Computed values

According to r2SCAN, tetragonal Sc₂Mg₂Ir₄B (space group I4/mmm, tetragonal) has a quadrupole coupling size (Mg) of 0.468 MHz, a highest NQR line (Mg) of 0.140 MHz, a field gradient Vzz (B) of 2.14 ×10²¹ V/m², a field gradient's asymmetry (B) of 0.00, a quadrupole coupling size (B) of 2.10 MHz and a highest NQR line (B) of 1.05 MHz.
According to r2SCAN, tetragonal La₁₂ScMg₃ (space group P4/mmm, tetragonal) has a volume of 34.4 Å³/atom.
At the r2SCAN+rVV10 level, the ZrC(100)/MoS₂ monolayer contact shows a unrelaxed work of separation of 0.564 J/m², a spacing of 3.02 Å, a work function of the contact of 3.98 eV and a change of vacuum level on adding the sheet of 0.433 eV.
At the r2SCAN level, orthorhombic Y₃MgAg₃In₂ (space group Amm2, orthorhombic) shows an elastic constant (C44) of 31.9 GPa, an elastic constant (C55) of 45.5 GPa and an elastic constant (C66) of 48.9 GPa.